Calculated properties

- Ge4F4IBr3 (Cm): DD-RSH-CAM computed E_g 4.22 eV
- MgCu2-type NdPt2: r2SCAN N(E_F) 0.28 per eV per atom
- Ca3PbTi4O12 (Pm): r2SCAN Bader partial charge averaged over Ca sites 1.62 e, Bader partial charge averaged over Pb sites 1.42 e, Bader partial charge averaged over Ti sites 2.33 e, Bader partial charge averaged over O sites -1.30 e
- pentatitanium trisilicide/aluminum arsenide (001) Schottky junction: r2SCAN γ_int 0.767 J/m^2
- Ni (R-3m), (0001) surface, 12.0 Å film: PBEsol+DMFT largest long-lived d-shell local moment in the paramagnetic state 0.550 Bohr magnetons, largest unscreened (instantaneous) d-shell local moment 1.045 Bohr magnetons, quasiparticle mass enhancement 2.724
- CrRh3 (No. 194), (0001) surface plane, 4.2 Å thick film: r2SCAN (remark: doubtful) electronic density of states near the Fermi level (within about 0.2 eV) 1.242 states/eV per atom, spin polarisation near the Fermi level 44.87 %, maximum local spin moment 3.420 Bohr magnetons
- CdPdBr5 (No. 15): r2SCAN+rVV10 EFG V_zz (Cd) 10.4 ×10²¹ V/m², electric field gradient asymmetry η at the cadmium nucleus 0.33
- K4Mn3F10 (No. 139): r2SCAN+U effective mass of electrons in the (001) plane 0.54 m₀, electron effective mass along c 0.58 m₀
- CuPt-ordered In2AsP (R3m): r2SCAN+rVV10 centroid of the In-projected phonon DOS 122 cm⁻¹, centroid of the As-projected phonon DOS 178 cm⁻¹, centroid of the P-projected phonon DOS 284 cm⁻¹
- Tm4O4(BO3)Cl (No. 14): r2SCAN electron m* (∥ b) 2.1 m₀, m_e* (12° from c*) 7.9 m₀, electron effective mass m_e* at 12° from a 14 m₀
- plutonium tetraiodide (No. 2): r2SCAN+rVV10 ⟨V_Bader⟩(Pu) 21.3 Å³, ⟨V_Bader⟩(I) 46.4 Å³
- ZrICl2 (Cmcm): HSE06 computed lowest direct bandgap 1.03 eV
- MnSnSb2O8 (No. 65), at a temperature of 300 K: r2SCAN+U 50% quantile of the κ_L-weighted phonon frequency distribution 85 cm⁻¹, 90% quantile of the κ_L-weighted phonon frequency distribution 203 cm⁻¹
- UO(AsO4) (No. 15): r2SCAN+U electron effective mass m_e* at 15° from a 2.4 m₀, electron m* (∥ b) 3.0 m₀, m_e* (15° from c*) 6.3 m₀
- InBN2 (P3m1): PET-OMat-S (machine-learned potential) (remark: without LO-TO splitting) highest phonon wavenumber at q = 0 (without LO–TO splitting) 1126 cm⁻¹
- P6/mmm MgB2(10-11) on P42/mnm TiO2(100): r2SCAN+rVV10 d_min (film–substrate) 1.42 Å, potential step due to the interface dipole -1.84 eV
- zirconium disulfide (No. 186), Li interstitial: HSE06 (1+/0) level relative to the valence band maximum 1.76 eV, (1+/0) level's depth below the conduction band minimum 0.02 eV
- nickel phosphorus trisulfide (No. 148), at a temperature of 300 K: r2SCAN+rVV10 lattice thermal conductivity κ_L in the a direction 12 W/m-K, lattice thermal conductivity along [010] 12 W/m-K, c-axis lattice thermal conductivity 1.8 W/m-K
- LaY2Ni6 (No. 191): r2SCAN elastic stiffness constant C11 173 GPa, elastic stiffness constant C12 104 GPa, elastic stiffness constant C13 70.7 GPa, elastic stiffness constant C33 125 GPa, elastic stiffness constant C44 35.0 GPa
- silver gallium telluride (No. 216): PBEsol computed E_g 0.00 eV; vs lab value: AgGaTe2 (chalcopyrite, I-42d): band gap 1.32 eV (300 K)
- LaVSb3 (No. 57): r2SCAN+rVV10 EFG V_zz (La) 4.00 ×10²¹ V/m², electric field gradient asymmetry η at the lanthanum nucleus 0.53, absolute value of the nuclear quadrupole coupling constant of lanthanum 19.9 MHz, highest pure quadrupole resonance frequency of lanthanum 4.15 MHz, EFG V_zz (V) -0.88 ×10²¹ V/m², electric field gradient asymmetry η at the vanadium nucleus 0.86
- cubic Laves phase UMn2: r2SCAN partial DOS of U 6d states at E_F per eV and U atom 0.25, partial DOS of U 5f states at E_F per eV and U atom 1.49, partial DOS of Mn 3d states at E_F per eV and Mn atom 0.47
- ordered GaSb0.5P0.5 (No. 115), at a temperature of 300 K: r2SCAN+rVV10 percentage ratio of third-order to harmonic forces under classical thermal sampling 17, percentage contribution of four-phonon processes to the scattering of heat-carrying phonons 13, coherence contribution to lattice thermal conductivity in percent 0.00
- Ba2PdZn7 (No. 115): r2SCAN unscreened free-electron (Drude) plasma energy 4.23 eV, lowest principal unscreened plasma frequency 3.42 eV, position of the lowest plasmon resonance 10.03 eV, negative of the ratio of the real to the imaginary part of the permittivity at 633 nm 0.94, solar absorptance of an opaque sample 30 %, visible light transmittance of a 10 nm film 32 %
- RhIn2 (No. 225), (1 1 1) surface plane, 14.5 Å thick film: rMS-RPBEl (remark: doubtful) electronic density of states near the Fermi level (within about 0.2 eV) 0.586 states/eV per atom
- PmBiPa2O8 (Pmmm): r2SCAN b-axis hole effective mass 0.52 m₀, hole effective mass along a 1.2 m₀, hole effective mass along [001] 2.0 m₀
- Y3Pt2Ag (No. 65): r2SCAN CIELAB lightness L* 74, CIELAB red-green coordinate a* -4, CIE b* 22, metric chroma C*_ab 23
- YPSe3S (No. 2), N-for-S substitution: HSE06 (remark: further charges may be stable) (1+/1-) level relative to the valence band maximum 0.68 eV, (1+/1-) level's depth below the conduction band minimum 1.47 eV
- Sc6Sn2Si (No. 189): r2SCAN electronic density of states near the Fermi level (within about 0.2 eV) 1.154 states/eV per atom
- Y3Ru (No. 63): r2SCAN avg. Im ε_inter for λ from 800 to 2500 nm 36
- Ba2Zn3Ga (No. 69): r2SCAN spectral width of the hyperbolic regime 0.00 eV, avg. Im ε_inter for λ from 800 to 2500 nm 35
- YPdSn2 (No. 129): r2SCAN imaginary part of the interband dielectric function at 0.5 eV 12, imaginary part of the interband dielectric function at 0.75 eV 13, imaginary part of the interband dielectric function at 1 eV 22, imaginary part of the interband dielectric function at 1.25 eV 19, imaginary part of the interband dielectric function at 1.5 eV 19, imaginary part of the interband dielectric function at 2 eV 19